Calculated properties

1. γ′-Ni3Ga: OFR2 unit cell volume 44.00 Å³, number of formula units Z 1
2. A15 Mo3Pt: SG4 conventional cell volume 121.8 Å³, number of formula units Z 2
3. CsAlC2O6 (P-1, No. 2): MACE-MPA-0 (machine-learned potential) cell volume (Z = 1) 137.3 Å³
4. LiMgMn2S4 (P1): r²SCAN unit cell volume 167.7 Å³, number of atoms in the cell 8, volume per atom 20.96 Å³
5. NaRbK2OI2 (I4mm, No. 107): SevenNet-l3i5 (machine-learned potential) volume of the conventional unit cell 496.4 Å³, number of formula units Z 2
6. CoPt (Pm-3m): PBEsol conventional cell volume 26.12 Å³, number of formula units Z 1
7. ZnHOF (Pmn21, No. 31): SevenNet-0 (machine-learned potential) volume of the unit cell (8 atoms) 75.90 Å³, volume per atom 9.488 Å³
8. Ag3Au2Sn (C2): AM05 cell volume (Z = 2) 211.0 Å³, volume per atom 17.59 Å³
9. Ti2Pt2Au2InAl (P-4m2, No. 115): r²SCAN cell volume V (8 atoms) 132.8 Å³, volume per atom 16.61 Å³
10. BeHgSn2As4 (I-42m, No. 121): PET-MAD-S 1.6 (machine-learned potential) unit cell volume (16 atoms) 402.2 Å³
11. K2NpSnCl8 (P2/m, No. 10): r²SCAN+U volume of the conventional unit cell 404.8 Å³, number of atoms in the cell 12, volume per atom 33.73 Å³
12. Cs2AgNbSe4 (Fddd): r²SCAN+rVV10 cell volume V 2205 Å³, number of formula units Z 8
13. Si5GeN8 (Cc, No. 9): PBEsol conventional cell volume 605.4 Å³, number of formula units Z 4
14. ZrNbCN (P4/mmm, No. 123): PBEsol unit-cell volume 45.71 Å³, number of formula units Z 1, volume per atom 11.43 Å³
15. Ag2InGaTe4 (Fmm2, No. 42): SevenNet-l3i5 (machine-learned potential) cell volume 1071 Å³, number of formula units Z 4, volume per atom 33.47 Å³
16. BaSrTiSe4 (P21/m, No. 11): r²SCAN volume of the unit cell (Z = 2) 429.4 Å³
17. Mg4CdHgS6 (P2/m, No. 10): r²SCAN unit cell volume (Z = 1) 224.7 Å³
18. LaCoIn2Bi (P4/mmm, No. 123): HSEsol volume of the conventional unit cell (Z = 1) 123.0 Å³, volume per atom 24.60 Å³
19. PtZn5 (C2/m): r²SCAN conventional cell volume (12 atoms) 167.6 Å³
20. MgSc7Rh2Ag6 (I4mm, No. 107): r²SCAN+rVV10 volume of the conventional unit cell (Z = 2) 594.5 Å³
21. γ-Si3N4 (Fd-3m): HSE06 cell volume V 458.6 Å³, number of formula units Z 8
22. KNaCu2TeSe (C2/m, No. 12): PBEsol unit cell volume 565.6 Å³, number of atoms in the cell 24
23. alpha-LiAlO2 (R-3m, No. 166): r²SCAN0 volume of the unit cell (hexagonal axes, Z = 3) 93.84 Å³, volume per atom 7.820 Å³
24. Ti2ZnGa (I4/mmm): MACE-MPA-0 (machine-learned potential) unit cell volume 125.0 Å³, number of formula units Z 2, volume per atom 15.63 Å³
25. CdAl4S7 (Pmn21): r²SCAN+rVV10 cell volume (24 atoms) 601.2 Å³
26. Re4Os2Ir (P63/mmc): r²SCAN cell volume 201.5 Å³, number of atoms in the cell 14
27. CaMg2Sb2 (P-3m1, No. 164): LDA unit cell volume 133.8 Å³, number of formula units Z 1
28. Sc12C5N (C2/m, No. 12): r²SCAN cell volume (Z = 2) 631.1 Å³, volume per atom 17.53 Å³
29. Cs2InCl5 (P4/mmm, No. 123): r²SCAN unit-cell volume (Z = 1) 288.2 Å³
30. CrTe3 (P21/c): r²SCAN unit-cell volume (Z = 8) 984.0 Å³
31. C54 TiSi2 (Fddd, No. 70): PET-MAD-S 1.6 (machine-learned potential) conventional cell volume (24 atoms) 332.5 Å³
32. Cs3K3CoF8 (C2/m, No. 12): r²SCAN+U volume of the unit cell 666.9 Å³, number of atoms in the cell 30